DFT results

| Crystal | Space group | Functional | Remark | Result |
|---|---|---|---|---|
| tetragonal Zr<sub>2</sub>Zn<sub>2</sub>Ga | P4/mbm | r2SCAN meta-GGA | - | energy above hull 101 meV/atom; cohesive energy 3.85 eV/atom; states at Fermi level 0.50 per eV per atom; unenhanced Sommerfeld coefficient 5.85 mJ/(mol K²); density 7.11 g/cm³ |
| tetragonal Zr<sub>5</sub>TaRu<sub>4</sub> | P4/mmm | r2SCAN meta-GGA | - | energy above hull 39 meV/atom; cohesive energy 6.70 eV/atom; states at Fermi level 0.43 per eV per atom; unenhanced Sommerfeld coefficient 10.0 mJ/(mol K²); density 9.64 g/cm³; formation energy with spin-orbit coupling -0.545 eV/atom |
| glassy Fe<sub>0.58</sub>B<sub>0.24</sub>Co<sub>0.18</sub> | - | r2SCAN meta-GGA | a learned potential made the glass | vibrational entropy at 300 K 2.84 k_B per atom; zero-point energy 51.8 meV/atom |
| hexagonal HfNiGa | P-62c | r2SCAN meta-GGA | - | energy above hull 0.0 meV/atom; cohesive energy 5.29 eV/atom; states at Fermi level 0.34 per eV per atom; unenhanced Sommerfeld coefficient 2.40 mJ/(mol K²); density 11.21 g/cm³; formation energy with spin-orbit coupling -0.674 eV/atom |
| orthorhombic Nb<sub>2</sub>IrPd<sub>2</sub> | Immm | r2SCAN meta-GGA | - | energy above hull 39 meV/atom; cohesive energy 6.10 eV/atom; states at Fermi level 0.81 per eV per atom; unenhanced Sommerfeld coefficient 9.60 mJ/(mol K²); density 12.49 g/cm³; formation energy with spin-orbit coupling -0.459 eV/atom |
| monoclinic Bi<sub>2</sub>Sb<sub>3</sub> | Cm | r²SCAN+rVV10 | - | cohesive energy 2.70 eV/atom; states at Fermi level 0.03 per eV per atom; unenhanced Sommerfeld coefficient 0.35 mJ/(mol K²); density 7.95 g/cm³ |
| tetragonal MgNb<sub>2</sub>Rh<sub>2</sub> | P4/mbm | r2SCAN meta-GGA | - | energy above hull 143 meV/atom; cohesive energy 5.44 eV/atom; states at Fermi level 0.68 per eV per atom; unenhanced Sommerfeld coefficient 8.05 mJ/(mol K²); density 8.13 g/cm³ |
| tetragonal Co<sub>5</sub>NiCu | I4mm | PBEsol+DMFT | - | electronic heat capacity coefficient γ 98.84 mJ/(mol K²) |
| orthorhombic Ba<sub>8</sub>InGa<sub>2</sub> | Imm2 | r2SCAN meta-GGA | - | energy above hull 11 meV/atom; cohesive energy 2.51 eV/atom; states at Fermi level 0.64 per eV per atom; unenhanced Sommerfeld coefficient 16.5 mJ/(mol K²); density 4.60 g/cm³ |
| CrNiPd14 | Amm2 | r2SCAN meta-GGA | - | energy above hull 32 meV/atom; cohesive energy 4.11 eV/atom; states at Fermi level 1.15 per eV per atom; unenhanced Sommerfeld coefficient 43.4 mJ/(mol K²); density 11.28 g/cm³ |
| amorphous Ni51N28Si21 | - | r2SCAN meta-GGA | a learned potential made the glass; the alloy has partly unmixed | vibrational entropy at 300 K 2.62 k_B per atom; zero-point energy 65.0 meV/atom |
| hexagonal BaCrS<sub>3</sub> | P6<sub>3</sub>/mmc | r2SCAN meta-GGA | - | energy above hull 93 meV/atom; cohesive energy 4.32 eV/atom; states at Fermi level 0.83 per eV per atom; unenhanced Sommerfeld coefficient 9.75 mJ/(mol K²); density 4.29 g/cm³ |